rhombohedral ZnBeS2 (R3m), at 300 kelvin; DFT (r2SCAN); median free path ℓ of the phonons that carry heat: 110 nm; thermal-conductivity-weighted median phonon group velocity: 3.4 km/s; median τ of heat-carrying phonons: 36 ps